Simulation summary

| compound | space group | case | functional | remark | result |
|---|---|---|---|---|---|
| La3GaSi | P21/m | - | r2SCAN meta-GGA | - | ε″ (interband, 0.5 eV) 81; ε″ (interband, 0.75 eV) 55; ε″ (interband, 1 eV) 41; ε″ (interband, 1.25 eV) 33; ε″ (interband, 1.5 eV) 26; ε″ (interband, 2 eV) 19 |
| Nb4FeNi | P4/mcc | - | r2SCAN meta-GGA | - | electric field gradient Vzz at Nb -4.38 ×10²¹ V/m²; quadrupole asymmetry parameter for niobium 0.74; unsigned quadrupole coupling constant (QCC) of Nb 33.9 MHz; Nb NQR frequency ν_NQR (highest line) 5.39 MHz; electric field gradient Vzz at Fe -0.32 ×10²¹ V/m²; quadrupole asymmetry parameter for iron 0.00 |
| Pb2Sn2SeTe3 | R3m | under biaxial strain of -1% in the (0001) plane | PBEsol0 | - | atomic volume 30.7 Å3/atom |
| CsGaS2-mC16 | C2/c | electron carriers | HSE06+SOC | - | thermoelectric power at 600 K and a carrier density of 1e+18 cm⁻³ -652 μV/K; thermoelectric power at 600 K and a carrier density of 1e+19 cm⁻³ -456 μV/K; thermoelectric power at 600 K and a carrier density of 1e+21 cm⁻³ -105 μV/K |
| Ag5Al | P2/m | - | r2SCAN meta-GGA | - | ħω_p 7.43 eV; root-mean-square Fermi velocity 11.7 ×10⁵ m/s; λ × ρ0 10.9 ×10⁻¹⁶ Ω m²; ħω_p,min 7.10 eV; ħω_p (max) 7.70 eV; ρλ product along the best axis 10.5 ×10⁻¹⁶ Ω m² |
| Y4AlSe3 | Cmmm | - | r2SCAN+rVV10 | - | reflectivity at 450 nm 34 %; reflectivity at 550 nm 37 %; reflectivity at 633 nm 42 %; reflectivity at 650 nm 43 % |
| Ti3NiRu2 | P4/mmm | - | r2SCAN meta-GGA | metallic, and in good metals electrons carry most of the heat | Pugh's ratio B/G 2.17; longitudinal wave velocity 6.46 km/s; transverse speed of sound 3.45 km/s; mean acoustic wave velocity 3.86 km/s; ΘD 476 K; minimum lattice thermal conductivity κ_min 1.3 W/(m·K) |
| triclinic CaGe2O5 | - | neutral Ge vacancy, Ge-rich chemical potentials, position 2i, (x, y, z) = (0.31, 0.68, 0.74) | r2SCAN meta-GGA | - | ΔM_net 0.0 μB |
| Cu3ZnCr8Se16 | R3m | at 600 K | r2SCAN meta-GGA | - | phonon frequency below which 50% of the heat is carried 48 cm⁻¹; phonon frequency below which 90% of the heat is carried 96 cm⁻¹ |
| CdGa4P4S | R3m | Co substituting for Ga, 3a site (0, 0, 0.2), most favorable growth conditions for the defect | r2SCAN with HSE06 band edges | further charges may be stable | defect formation enthalpy with the Fermi energy at midgap 0.97 eV |
| F-43m YNiSb (110)/F-43m ThNiSn (110) | - | - | r2SCAN+rVV10 | - | separation work 3.21 J/m²; minimum distance across the interface d_min 2.74 Å; interface dipole barrier 0.160 eV |
| VMn2Ni9 | P4/mmm | - | r2SCAN meta-GGA | - | atomic volume 11.1 Å3/atom |